Calculated properties

With r2SCAN, we obtain for Ca2 Ga2 Pd3 [C2/m, no. 12] a Re ε$_{r}$ at 633 nm wavelength of -5.3 and an imaginary part of the dielectric function at 633 nm of 10.

Calculations on beryllium phosphide [P4$_{2}$/mcm, no. 132] with r2SCAN yield a heat of formation of -0.28 eV per atom.

Calculations on O12 Se3 Yb2 [P2$_{1}$/c, no. 14] with r2SCAN yield a magnetisation μ$_{0M}$ of 0.082 T.

With r²SCAN+D3(BJ), we obtain for ordered TiS$_{1.25}$Te$_{0.75}$ [P3m1, no. 156] a DOS within ~0.4 eV of E$_{F}$ of 0.461 states/eV per atom.

Calculations on HfPtGe [Pnma] with r²SCAN+SOC (remark: The undoped crystal's own electrons and holes change the coefficient by 10 μV/K or more up to 10²⁰ per cm³ at 300 K, up to 10²¹ at 600 K and up to 10²¹ at 900 K, and the second set's often at heavier doping and lower temperature too. Those values, of which some even have their sign reversed, hang on the overlap, and on giving electrons and holes the same relaxation time. HSE06 gives these bands no gap) yield an intrinsic electrical conductivity in the c direction divided by the relaxation time at 300 K of 7.0 ×10¹⁸ per Ω m s, an intrinsic electrical conductivity in the c direction divided by the relaxation time at 600 K of 13 ×10¹⁸ per Ω m s and an intrinsic electrical conductivity in the c direction divided by the relaxation time at 900 K of 21 ×10¹⁸ per Ω m s.

Calculations on Nb3B4 [Immm] with r2SCAN yield a longest Nb–neighbour distance in the first coordination sphere of 2.577 angstrom.

Calculations on CsK2SbS4 [I-42m] with r²SCAN+rVV10 yield a cesium electric field gradient (V$_{zz}$) of -6.94 ×10²¹ V/m², a cesium electric field gradient (EFG) asymmetry parameter of 0.00, an absolute value of the nuclear quadrupole coupling constant of cesium of 0.575 MHz, a position of the highest-frequency peak in the cesium NQR spectrum of 0.123 MHz, a potassium electric field gradient (V$_{zz}$) of 3.43 ×10²¹ V/m² and a potassium electric field gradient (EFG) asymmetry parameter of 0.00.

Calculations on melt-quenched amorphous Te$_{62}$Ge$_{23}$Se$_{10}$Si$_{5}$ with r²SCAN+rVV10 (remark: a learned potential made the glass) yield a mass density of 5.12 g cm⁻³.

Calculations on Bi2 O6 U1 [P-3m1, no. 164] ((0001)-plane biaxial strain: +1%) with r2SCAN yield an out-of-plane strain normal to (0001) of -1.024 %.

With r²SCAN, from the Fermi surface, we obtain for B2 Mn1 Re1 [Amm2, no. 38] a ⟨ω$_{p}$⟩ of 3.90 eV.

With r²SCAN+rVV10, we obtain for nickel selenide [R-3m, no. 166] a luminous transmittance T$_{lum}$ for a 10 nm thin film of 43 %, a width of the hyperbolic frequency range of 0.61 eV and a mean imaginary dielectric constant ε₂ due to interband transitions at wavelengths of 800 to 2500 nm of 26.

With r2SCAN, we obtain for Ir1 Ta1 Ti1 V1 [Pmmm, no. 47] a magnitude of m$_{s}$(V) with SOC of 0.54 μ_B.

With r2SCAN, we obtain for Ba2 O6 Re1 Tm1 [Fm-3m, no. 225] a Re ε$_{r}$ at 633 nm wavelength of 4.1 and an imaginary part of the dielectric function at 633 nm of 0.05.

Calculations on Ce1 Fe1 H5 [Immm, no. 71] with r2SCAN yield a minimum Fe–H interatomic distance of 1.58 angstrom and a minimum Ce–H interatomic distance of 2.39 angstrom.

With HSE06, we obtain for AgTe3I [Pmna] a calculated bandgap of 1.55 eV.

Calculations on Ga2 Mn1 Ni9 [P4/mmm, no. 123] with r2SCAN yield a net magnetic moment μ of 0.61 μB per atom.

With r2SCAN, we obtain for N1 O1 Ti3 [R3c, no. 161] an unscreened free-electron (Drude) plasma energy of 3.08 eV, a minimum unscreened ħω_p over polarizations of 2.99 eV, an energy of the lowest plasmon mode of 13.72 eV, a solar absorptivity of the opaque material of 45 %, a luminous transmittance T$_{lum}$ for a 10 nm thin film of 25 % and a width of the hyperbolic frequency range of 0.00 eV.

With r²SCAN+D3(BJ), we obtain for Br1 Cl3 W1 [C2/m, no. 12] (at a pressure of 2 GPa) an atomic volume of 22.6 A^3/atom.

Calculations on C$_{10}$H$_{8}$BiCl$_{3}$N$_{2}$ [P-1, no. 2] with r²SCAN+rVV10 yield a number of electrons in occupied 2p states per N atom of 3.6, an occupied N 2p band center relative to the valence band maximum of -4.46 eV, a number of electrons in occupied 1s states per H atom of 0.7, an occupied H 1s band center relative to the valence band maximum of -5.83 eV, a number of electrons in occupied 6s states per Bi atom of 2.0 and an occupied Bi 6s band center relative to the valence band maximum of -8.62 eV.

With r2SCAN, we obtain for C3 Sc1 Ta2 [Immm, no. 71] a second-order elastic constant C$_{44}$ of 200 GPa, a second-order elastic constant C$_{55}$ of 238 GPa and a second-order elastic constant C$_{66}$ of 204 GPa.

Calculations on Be1 Nb4 S4 [I4/mcm, no. 140] (treated as non-magnetic) with r2SCAN yield an atomic volume of 26.0 A^3/atom.

Calculations on the (20-1) surface of ordered Ta$_{0.5}$Nb$_{2.5}$C$_{2}$ [C2/m, no. 12] (terminated by a half-occupied layer of Nb over 2 C) with r2SCAN yield a vacuum work function of 3.55 eV.

With r2SCAN, we obtain for Ge1 Sb7 Zr4 [Pm, no. 6] a net magnetic moment μ of 0.00 μB per atom.

Calculations on Ti2WO6 [P-1] with r²SCAN+U yield a maximum local magnetic moment of 0.82 μ_B, a magnetisation μ$_{0M}$ of 0.00 T and a min(E$_{non}$-FM) − E$_{FM}$ of -12 meV per magnetic atom.